Computed values

When Y$_5$CaS$_6$ [C2/m, no. 12] is calculated with r2SCAN, the bare conduction-electron plasma energy E$_p$ is 4.86 eV, the smallest principal Drude plasma energy ħω_p is 4.46 eV, the lowest bulk plasmon energy is 2.77 eV, the spectral width of the transmission window above the plasmon is 1.34 eV, the localized surface plasmon resonance quality factor −ε$_1$/ε$_2$ at 633 nm is 4.2 and the fraction of incident sunlight absorbed by an opaque specimen is 25 %.

When VTaCu$_6$Te$_8$ [P$\bar{4}$m2, no. 115] (+3% biaxial strain in the (110) plane) is calculated with AM05+U, the calculated minimum vertical band gap is 1.089 eV.

When MoW$_4$V$_5$ [P4/mmm, no. 123] is calculated with r2SCAN, the mean atoms-in-molecules (AIM) charge on V is 0.72 e, the mean atoms-in-molecules (AIM) charge on W is -0.75 e and the mean atoms-in-molecules (AIM) charge on Mo is -0.59 e.

We ran r2SCAN on Ir$_3$Hf$_2$Y [P4/mmm, no. 123] and found that its L* is 75, its CIELAB a* (+ red, − green) is 4, its CIELAB b* is 8 and its chroma in the CIE L*a*b* colour space is 9.

We ran G0W0 from r2SCAN (with r2SCAN's spin-orbit coupling added) on ZnAg$_2$SiTe$_4$ [I$\bar{4}$, no. 82] and found that its smallest vertical gap minus band gap by single-shot GW including spin-orbit effects is 0.00 eV.

We ran r2SCAN on Fe$_3$MnB$_2$ [Amm2, no. 38] and found that its magnetic moment is 1.56 μB/atom.

When Li4MnSnW2O12 [P1] is calculated with HSE06, the largest magnitude of the magnetisation integrated over one Mn-centred atomic sphere is 2.55 μB.

When Li vacancy in LiZn(CO3)(OH) [Pmn21] is calculated with HSE06 (remark: further charges may be stable), the transition level ε(0/-) measured from the VBM is 0.75 eV and the transition level ε(0/-) measured down from the CBM is 5.17 eV.

We ran r2SCAN on AlTlF$_4$ [P4/mmm, no. 123] and found that its 2p-projected electron count per F site in the occupied bands is 5.7 and its occupied F 2p band center relative to the valence band maximum is -3.11 eV.

When Zn3GaAl12 [P4/mmm] is calculated with r2SCAN, the volume-normalized absorption cross section of a small nanosphere in water (400–700 nm) is 3.1 μm²/μm³ and the volume-normalized absorption cross section of a small nanosphere in water (700–1350 nm) is 1.1 μm²/μm³.

When ScTiCu4Al2 [I41/amd] is calculated with r2SCAN, the L* is 71, the CIELAB a* (+ red, − green) is 3, the CIELAB b* is 5 and the chroma in the CIE L*a*b* colour space is 6.

When La$_5$As$_2$O$_{10}$Br [C2/m, no. 12] is calculated with r2SCAN, the mean atoms-in-molecules (AIM) charge on La is 2.16 e, the mean atoms-in-molecules (AIM) charge on As is 1.70 e, the mean atoms-in-molecules (AIM) charge on O is -1.34 e and the mean atoms-in-molecules (AIM) charge on Br is -0.77 e.